r2SCAN+U predicts that orthorhombic BiCrO3 (remark: without scattering by spins) has an a-axis lattice thermal conductivity κ_lat at 300 K (r2SCAN+U, phonon BTE) of 1.88 W/m·K, a b-axis lattice thermal conductivity κl at T = 300 K from Boltzmann transport theory at the r²SCAN+U level of 1.71 W/m·K, a lattice thermal conductivity along the c axis at 300 K (BTE, r2SCAN+U) of 1.65 W/m·K, a phonon thermal conductivity κph in the direction where it is highest, from the Boltzmann equation with r2SCAN+U at 300 K of 1.88 W/m·K and an average lattice thermal conductivity of the isotopically pure crystal at 300 K (BTE, r2SCAN+U) of 1.75 W/m·K. r2SCAN+rVV10 with HSE06 band edges predicts that PtSn(10-10)/CaO(100) (remark: this method failed a lab check: a barrier's change between two metals on one substrate) has an n-type Schottky barrier height of 2.23 eV and a p-type Schottky barrier height of 3.08 eV.